TiOBr [No. 59], at 300 kelvin / r²SCAN+U+rVV10 / lattice thermal conductivity along the a axis: 12 W m-1 K-1 / κph ∥ b: 15 W m-1 K-1 / κL,c: 1.3 W m-1 K-1
TeSe5 [C2], at 300 K / r²SCAN+rVV10 / lattice thermal conductivity along the a axis: 0.82 W m-1 K-1 / κph ∥ b: 0.96 W m-1 K-1 / κL,c: 2.9 W m-1 K-1
Bi2Ca2RbCs [No. 99], at 300 kelvin / r²SCAN+rVV10 / lattice thermal conductivity along the a axis: 1.7 W m-1 K-1 / κph ∥ b: 1.7 W m-1 K-1 / κL,c: 0.69 W m-1 K-1
SrV3O7 [Pnma], at 300 K / r²SCAN+U / lattice thermal conductivity: 3.2 W m-1 K-1 / lattice thermal conductivity without isotope scattering: 3.2 W m-1 K-1 / lattice thermal conductivity at a grain size of 100 nm: 2.6 W m-1 K-1 / lattice thermal diffusivity (D_lat): 1.4 mm²/s / constant-volume volumetric heat capacity ρc_v: 2.22 MJ/(m³ K) / heat-capacity-weighted anharmonic linewidth (% of frequency): 2.0
K2NaBP2 [C2/m], at 300 K / r²SCAN+rVV10 / lattice thermal conductivity along the a axis: 0.82 W m-1 K-1 / κL,c: 1.1 W m-1 K-1
Sc2Ba3H2O5 [No. 139], at 600 kelvin / r2SCAN meta-GGA / lattice thermal conductivity: 3.0 W m-1 K-1 / lattice thermal conductivity without isotope scattering: 3.0 W m-1 K-1 / lattice thermal conductivity at a grain size of 100 nm: 2.2 W m-1 K-1 / lattice thermal diffusivity (D_lat): 1.3 mm²/s / constant-volume volumetric heat capacity ρc_v: 2.37 MJ/(m³ K) / heat-capacity-weighted anharmonic linewidth (% of frequency): 5.8
MoSc2Ba3O9 [No. 164], at 300 kelvin / r2SCAN meta-GGA / lattice thermal conductivity along the a axis: 4.8 W m-1 K-1 / κph ∥ b: 4.8 W m-1 K-1 / κL,c: 4.9 W m-1 K-1
YPSe2S2 [No. 2], at 300 kelvin / r²SCAN+rVV10 / lattice thermal conductivity: 2.1 W m-1 K-1 / lattice thermal conductivity without isotope scattering: 2.2 W m-1 K-1 / lattice thermal conductivity at a grain size of 100 nm: 1.5 W m-1 K-1 / lattice thermal diffusivity (D_lat): 1.4 mm²/s / constant-volume volumetric heat capacity ρc_v: 1.48 MJ/(m³ K) / heat-capacity-weighted anharmonic linewidth (% of frequency): 1.5
Bi4Mg5Sr [No. 164], at 300 kelvin / r²SCAN+rVV10 / lattice thermal conductivity: 1.3 W m-1 K-1 / lattice thermal conductivity without isotope scattering: 1.3 W m-1 K-1 / lattice thermal conductivity at a grain size of 100 nm: 0.99 W m-1 K-1 / lattice thermal diffusivity (D_lat): 0.96 mm²/s / constant-volume volumetric heat capacity ρc_v: 1.34 MJ/(m³ K) / heat-capacity-weighted anharmonic linewidth (% of frequency): 5.0
NbCa2N3 [No. 36], at 600 kelvin / r2SCAN meta-GGA / lattice thermal conductivity: 7.9 W m-1 K-1 / lattice thermal conductivity without isotope scattering: 7.9 W m-1 K-1 / lattice thermal conductivity at a grain size of 100 nm: 5.5 W m-1 K-1 / lattice thermal diffusivity (D_lat): 3.3 mm²/s / constant-volume volumetric heat capacity ρc_v: 2.38 MJ/(m³ K) / heat-capacity-weighted anharmonic linewidth (% of frequency): 2.7
ZnMgSe2 [No. 26], at 300 kelvin / r²SCAN+rVV10 / lattice thermal conductivity along the a axis: 13 W m-1 K-1 / κph ∥ b: 11 W m-1 K-1 / κL,c: 12 W m-1 K-1
CaFrH3 [No. 221], at 300 kelvin / r2SCAN meta-GGA / lattice thermal conductivity: 5.3 W m-1 K-1 / lattice thermal conductivity without isotope scattering: 5.6 W m-1 K-1 / lattice thermal conductivity at a grain size of 100 nm: 3.6 W m-1 K-1 / lattice thermal diffusivity (D_lat): 4.0 mm²/s / constant-volume volumetric heat capacity ρc_v: 1.34 MJ/(m³ K) / heat-capacity-weighted anharmonic linewidth (% of frequency): 4.7
Au2PtF8 [No. 2], at 300 kelvin / r²SCAN+rVV10 / lattice thermal conductivity along the a axis: 2.1 W m-1 K-1 / κph ∥ b: 1.9 W m-1 K-1 / κL,c: 1.9 W m-1 K-1
MgP2O6 [No. 15], at 600 kelvin / r2SCAN meta-GGA / lattice thermal conductivity: 1.5 W m-1 K-1 / lattice thermal conductivity without isotope scattering: 1.5 W m-1 K-1 / lattice thermal conductivity at a grain size of 100 nm: 1.4 W m-1 K-1 / lattice thermal diffusivity (D_lat): 0.51 mm²/s / constant-volume volumetric heat capacity ρc_v: 2.97 MJ/(m³ K) / heat-capacity-weighted anharmonic linewidth (% of frequency): 5.9
V2O5 [Pnma], at 300 K / r²SCAN+rVV10 / lattice thermal conductivity along the a axis: 2.8 W m-1 K-1 / κph ∥ b: 7.5 W m-1 K-1 / κL,c: 1.6 W m-1 K-1; vs measured: V2O5 (Pmmn): thermal conductivity = 4.4 W/(m K) (298 K)
BaAu2SiSe4 [I222], at 300 K / r²SCAN+rVV10 / lattice thermal conductivity: 1.1 W m-1 K-1 / lattice thermal conductivity without isotope scattering: 1.1 W m-1 K-1 / lattice thermal conductivity at a grain size of 100 nm: 0.86 W m-1 K-1 / lattice thermal diffusivity (D_lat): 0.74 mm²/s / constant-volume volumetric heat capacity ρc_v: 1.45 MJ/(m³ K) / heat-capacity-weighted anharmonic linewidth (% of frequency): 3.0
Mg5CuO6 [No. 12], at 300 kelvin / r2SCAN meta-GGA / lattice thermal conductivity along the a axis: 13 W m-1 K-1 / κph ∥ b: 14 W m-1 K-1 / κL,c: 13 W m-1 K-1
MnZnSi2O6 [No. 15], at 600 kelvin / r²SCAN+U / lattice thermal conductivity: 3.0 W m-1 K-1 / lattice thermal conductivity without isotope scattering: 3.0 W m-1 K-1 / lattice thermal conductivity at a grain size of 100 nm: 2.6 W m-1 K-1 / lattice thermal diffusivity (D_lat): 0.94 mm²/s / constant-volume volumetric heat capacity ρc_v: 3.16 MJ/(m³ K) / heat-capacity-weighted anharmonic linewidth (% of frequency): 4.7
Ni2ZnO4 [No. 88], at 600 kelvin / r²SCAN+U / lattice thermal conductivity along the a axis: 9.4 W m-1 K-1 / κph ∥ b: 9.4 W m-1 K-1 / κL,c: 10 W m-1 K-1
LaPtSbO6 [P312], at 600 K / r2SCAN meta-GGA / lattice thermal conductivity along the a axis: 4.9 W m-1 K-1 / κph ∥ b: 4.9 W m-1 K-1 / κL,c: 3.0 W m-1 K-1
low-temperature CrI3, at 300 kelvin / r²SCAN+U+rVV10 / lattice thermal conductivity: 2.4 W m-1 K-1 / lattice thermal conductivity without isotope scattering: 2.4 W m-1 K-1 / lattice thermal conductivity at a grain size of 100 nm: 1.8 W m-1 K-1 / lattice thermal diffusivity (D_lat): 2.1 mm²/s / constant-volume volumetric heat capacity ρc_v: 1.16 MJ/(m³ K) / heat-capacity-weighted anharmonic linewidth (% of frequency): 1.1
PtCa3O6 [No. 148], at 600 kelvin / r2SCAN meta-GGA (remark: metallic, and in good metals electrons carry most of the heat; the lattice part leaves out scattering by electrons, so may be too high) / lattice thermal conductivity: 3.3 W m-1 K-1 / lattice thermal conductivity without isotope scattering: 3.3 W m-1 K-1 / lattice thermal conductivity at a grain size of 100 nm: 2.5 W m-1 K-1 / lattice thermal diffusivity (D_lat): 1.2 mm²/s / constant-volume volumetric heat capacity ρc_v: 2.81 MJ/(m³ K) / heat-capacity-weighted anharmonic linewidth (% of frequency): 3.9
Fe2Se3 [No. 12], at 300 kelvin / r2SCAN meta-GGA / lattice thermal conductivity: 0.95 W m-1 K-1 / lattice thermal conductivity without isotope scattering: 0.95 W m-1 K-1 / lattice thermal conductivity at a grain size of 100 nm: 0.86 W m-1 K-1 / lattice thermal diffusivity (D_lat): 0.47 mm²/s / constant-volume volumetric heat capacity ρc_v: 2.02 MJ/(m³ K) / heat-capacity-weighted anharmonic linewidth (% of frequency): 6.2
TiNiY2O6 [No. 14], at 300 kelvin / r²SCAN+U / lattice thermal conductivity: 5.3 W m-1 K-1 / lattice thermal conductivity without isotope scattering: 5.3 W m-1 K-1 / lattice thermal conductivity at a grain size of 100 nm: 3.6 W m-1 K-1 / lattice thermal diffusivity (D_lat): 1.8 mm²/s / constant-volume volumetric heat capacity ρc_v: 2.88 MJ/(m³ K) / heat-capacity-weighted anharmonic linewidth (% of frequency): 2.3